Simulation summary

## tetragonal AsS₄Sc₄ (No. 87)
LDA results
density of states within about 0.2 eV of the Fermi energy: 0.294 states/eV per atom